Calculations on Co₉Sc₂Ca (R-3m) with r2SCAN with spin–orbit coupling yield a μ_orb of Ca (spins ∥ a) of -0.002 μB. With DFT-HSE06, we obtain for substitutional carbon on the aluminum site in non-crystalline Al₂HfO₅ (mean of the individual site values) (remark: this method failed its lab check; a learned potential made the glass) an effective correlation energy U for charge state 0 of -1.49 eV. Calculations on iron antimonate (Cmmm) (start: r²SCAN) with spin-polarised G₀W₀@r2SCAN (with r2SCAN+U's spin-orbit coupling added) yield a r2SCAN+G0W0 band gap with SOC of 3.02 eV, a conduction band edge spin splitting (r2SCAN+G0W0 with SOC) of 0.00 eV and a position of the lowest empty d state relative to the CBM from r²SCAN-based G₀W₀ with spin-orbit coupling of 0.00 eV. With r2SCAN with spin–orbit coupling, we obtain for ordered Ga₀.₈Al₀.₂Sb (R3m) (remark: The undoped crystal's own electrons and holes change the coefficient by 10 μV/K or more up to 10¹⁸ per cm³ at 600 K and up to 10¹⁹ at 900 K, and the second set's often at heavier doping and lower temperature too. Those values, of which some even have their sign reversed, hang on the gap, and on giving electrons and holes the same relaxation time. r2SCAN usually makes a gap too narrow. HSE06 gives these bands a gap of 0.76 eV) an undoped Seebeck coefficient α at 300 K (scattering rate ∝ DOS) of -672 μV K⁻¹, an undoped Seebeck coefficient α at 600 K (scattering rate ∝ DOS) of -335 μV K⁻¹ and an undoped Seebeck coefficient α at 900 K (scattering rate ∝ DOS) of -229 μV K⁻¹. Calculations on ZnIr₂Ca₂ (Immm) with DFT-r2SCAN (remark: the magnetic order is undecided) yield a net magnetization of 0.00 μB per atom. With HSE06 with spin–orbit coupling, we obtain for p-type conduction in In₂Zn₃F₈ (C2/m) a S (900 K, doping 1e+18 cm⁻³) of 712 μV K⁻¹, a S (900 K, doping 1e+19 cm⁻³) of 514 μV K⁻¹, a S (900 K, doping 1e+20 cm⁻³) of 317 μV K⁻¹ and a S (900 K, doping 1e+21 cm⁻³) of 129 μV K⁻¹. Calculations on Ga3Se4 (P2/c) with r2SCAN+rVV10 yield a calculated band gap of 1.05 eV. With DFT (LDA), we obtain for ZrPdAg (P4/nmm) a formation energy from the elements of -0.39 eV/atom. With DFT-r2SCAN, we obtain for WSi (P2₁3) a formation energy from the elements of -0.15 eV/atom. Calculations on GaInCa (P6₃mc) with DFT-r2SCAN yield a Fermi-level DOS projected onto Ca 3d orbitals (per eV per Ca atom) of 0.11, a Fermi-level DOS projected onto In 5s orbitals (per eV per In atom) of 0.014, a Fermi-level DOS projected onto In 5p orbitals (per eV per In atom) of 0.063, a Fermi-level DOS projected onto Ga 4s orbitals (per eV per Ga atom) of 0.016 and a Fermi-level DOS projected onto Ga 4p orbitals (per eV per Ga atom) of 0.065. Calculations on substitutional arsenic on the oxygen site in hafnia (Pca2₁) (4a site, fractional coordinates 0.13, 0.43, 0.36, growth limit where the defect forms most readily) with r2SCAN with HSE06 band edges (remark: further charges may be stable) yield a ΔHf (EF = E_VBM + Eg/2) of 4.90 eV. Calculations on amorphous Ge40Si23S37 with r2SCAN+rVV10 (remark: a learned potential made the glass) yield a volumetric mass density of 3.30 g/cm3.